Computed values

With r2SCAN, we obtain for Li₄Be₃B₃ [Im-3m, no. 229] a total spin moment of 0.00 μB per formula unit.

With HSE06, we obtain for InGaS₃ [P6₁, no. 169] a total spin moment of 0.00 μB per formula unit.

Calculations on ZrSnSe₄ [Imm2, no. 44] with optB86b-vdW yield a total spin moment of 0.00 μB per formula unit.

With r2SCAN+rVV10, we obtain for NiTiTe₄ [P2₁/m, no. 11] (remark: the magnetic order is undecided) a total spin moment of 0.38 μB per formula unit.

With r2SCAN+rVV10, we obtain for Cu₂BC₄NI₂ [C2, no. 5] a total spin moment of 0.00 μB per formula unit.

With r2SCAN, we obtain for Na₄CaOs₃O₁₂ [P3, no. 143] a total spin moment of 0.00 μB per formula unit.

With r2SCAN, we obtain for K₂BaTa₂O₇ [I4/mmm, no. 139] a total spin moment of 0.00 μB per formula unit.

Calculations on Rb₂MnSnS₄ [I-42m, no. 121] with PBEsol yield a total spin moment of 0.00 μB per formula unit.

Calculations on Y₆NiI₁₀ [P-1, no. 2] with PBE yield a total spin moment of 0.00 μB per formula unit.

With r2SCAN, we obtain for CaYO₂ [P4/mmm, no. 123] a total spin moment of 0.00 μB per formula unit.

Calculations on Hf₂IrCo₃ [R-3m, no. 166] with PBEsol+SOC yield a total spin moment of 2.87 μB per formula unit.

With HSE06, we obtain for HfTiCoSi₂ [I-4m2, no. 119] (remark: another spin order may be lower) a total spin moment of 2.16 μB per formula unit.

Calculations on NiAsO₃ [P-31m, no. 162] with r2SCAN+U+rVV10 yield a total spin moment of 0.00 μB per formula unit.

Calculations on NbIn₃₁Sn₁₆S₁₆ [P2, no. 3] with r2SCAN+rVV10 (remark: the magnetic order is undecided) yield a total spin moment of 1.96 μB per formula unit.

Calculations on RbTaN₂ [Pna2₁, no. 33] with r2SCAN yield a total spin moment of 0.00 μB per formula unit.

Calculations on Sc₃S₄ [Cmmm, no. 65] with r2SCAN yield a total spin moment of 0.00 μB per formula unit.

Calculations on FePt₂Co [P4/mmm, no. 123] with PBEsol yield a total spin moment of 5.48 μB per formula unit.

With HSEsol, we obtain for Mg₇Be₁₅In₂Te₂₄ [P1, no. 1] a total spin moment of 2.00 μB per formula unit.

Calculations on PrNiZn [P-62m, no. 189] with r2SCAN (remark: 4f moments left out) yield a total spin moment of 0.00 μB per formula unit.

Calculations on MnCoIrSn [Pmmm] with PBEsol (remark: another spin order may be lower) yield a total spin moment of 4.62 μB per formula unit.

Calculations on CoFe₂RuO₆ [R3, no. 146] with r2SCAN+U (remark: the magnetic order is undecided) yield a total spin moment of 1.0 μB per formula unit.

Calculations on PuNi [Cmcm] with r2SCAN yield a total spin moment of 5.5 μB per formula unit.

Calculations on Lu₂MoO₆ [P321, no. 150] with r2SCAN yield a total spin moment of 0.00 μB per formula unit.

Calculations on KTa₂Co₂BiSb₂ [P3m1, no. 156] with r2SCAN yield a total spin moment of 0.00 μB per formula unit.